crystal, symmetry, method, result
ordered Hf₀.₅Zr₀.₅O₂, "Pmmn, #59", PET-MAD-S 1.6+D3(BJ) (machine-learned potential), volume of the unit cell (12 atoms) 133.3 Å³
RbCu(SeO4)2, C2/m, DFT (r2SCAN), conventional cell volume 369.4 Å³; number of atoms in the cell 24
Lu₂NiSb₂, "I4̄2d, #122", r²SCAN+rVV10, cell volume (Z = 4) 463.0 Å³
AuCu3, Pmm2, DFT-PBEsol, unit cell volume (Z = 1) 51.76 Å³